Simulation summary

Task: estimate the DFT (r2SCAN) result for IrAsTe (#29).
Answer: magnetic moment 0.00 μB/formula unit

Task: estimate the r2SCAN+D3(BJ) result for CrF$_5$ (#12) (remark: another spin order may be lower).
Answer: total magnetic moment per formula unit 1.00 μB

Task: estimate the DFT (r2SCAN) result for Mg$_2$GeSe$_3$ (#164).
Answer: magnetic moment 0.00 μB/formula unit

Q: What does DFT (r2SCAN) give for W$_7$Mo (#229)?
A: The magnetic moment is 0.00 μB per formula unit.

Q: What does r2SCAN+rVV10 give for In$_3$SbS$_4$ (#62)?
A: The net magnetic moment per f.u. is 0.00 μB.

Q: What does DFT (r2SCAN) give for RbWTe$_3$ (#194)?
A: The net magnetic moment is 0.85 μB/formula unit.

Task: estimate the DFT (r2SCAN) result for BiW$_2$Se$_3$SBr$_2$Cl (#2).
Answer: net moment per formula unit 0.00 μB

Task: estimate the DFT-PBE result for La2InGe2 (P4/mbm).
Answer: total magnetic moment per formula unit 0.00 μB

Q: What does MS-B86bl give for Hf4ZrCo5 (P4/mmm)?
A: The total spin moment is 4.96 μB/formula unit.

Task: estimate the DFT-PBE result for V$_2$Ni$_4$Pt$_3$Sn (#12).
Answer: total magnetic moment 0.00 μB/formula unit

Q: What does WC give for Gd$_2$O$_2$Se (#139) (remark: other calculations of this phase find no net moment)?
A: The total magnetic moment per formula unit is 14.0 μB.

Q: What does DFT (r2SCAN) give for CeGdAu (#62)?
A: The net magnetic moment per f.u. is 0.00 μB.

Q: What does r2SCAN+rVV10 give for MgZn$_2$As$_2$ (#164)?
A: The total spin moment per formula unit is 0.00 μB.

Task: estimate the HSE06+D3 result for NbBr$_5$ (#2).
Answer: net magnetic moment 0.00 μB/formula unit

Task: estimate the r2SCAN+rVV10 result for LiCuBr$_4$ (#2).
Answer: net magnetic moment per f.u. 0.00 μB

Task: estimate the DFT (r2SCAN) result for behierite (TaBO$_4$).
Answer: net moment per formula unit 0.00 μB

Task: estimate the DFT (r2SCAN) result for KLaP2S6 (Pc).
Answer: magnetic moment 0.00 μB per formula unit

Q: What does HSE06+D3 give for CdGa$_2$Se$_2$S$_2$ (#166)?
A: The net magnetic moment is 0.00 μB per formula unit.

Q: What does PBEsol+U give for SmNiSi (#109) (remark: another spin order may be lower)?
A: The net magnetic moment per f.u. is 5.33 μB.

Task: estimate the r2SCAN+rVV10 result for CaPbTeO6 (P312).
Answer: net moment per formula unit 0.00 μB

Q: What does DFT (r2SCAN) give for Cu$_2$(SeO$_3$)$_2$·H$_2$O (#14)?
A: The magnetic moment per formula unit is 1.00 μB.

Task: estimate the DFT (r2SCAN) result for La$_5$GdO$_8$ (#156).
Answer: magnetic moment 0.00 μB per formula unit

Task: estimate the DFT (r2SCAN) result for Fe5Ni3 (P4/mmm).
Answer: magnetic moment 16.09 μB per formula unit

Task: estimate the r2SCAN+rVV10 result for Sn$_2$O (#129).
Answer: magnetic moment per formula unit 0.00 μB

Q: What does r2SCAN+rVV10 give for Nd$_2$(CN$_2$)NCl (#65) (remark: 4f moments left out)?
A: The net magnetic moment per f.u. is 0.00 μB.

Task: estimate the DFT-PBEsol result for Ag$_2$CoAl$_3$ (#123) (remark: another spin order may be lower).
Answer: total spin moment 0.55 μB/formula unit

Q: What does r2SCAN+rVV10 give for AgF (#194)?
A: The total spin moment is 0.00 μB/formula unit.

Task: estimate the DFT-PBEsol result for Mg$_2$LaNi$_9$ (#166) (remark: doubtful).
Answer: total magnetic moment 1.60 μB/formula unit

Q: What does r2SCAN+U give for Ba$_2$LaWO$_6$ (#12)?
A: The total magnetic moment is 0.00 μB/formula unit.

Task: estimate the DFT-PBEsol result for Ba$_2$SrIrO$_6$ (#12) (remark: other calculations of this phase find no net moment).
Answer: magnetic moment 2.87 μB per formula unit

Q: What does DFT-PBEsol give for Ba$_2$FeNbO$_6$ (#123) (remark: not the ground state)?
A: The magnetic moment per formula unit is 4.20 μB.

Q: What does r2SCAN+rVV10 give for hexagonal NaSc2ZrO2N2 (No. 194)?
A: The total magnetic moment per formula unit is 0.00 μB.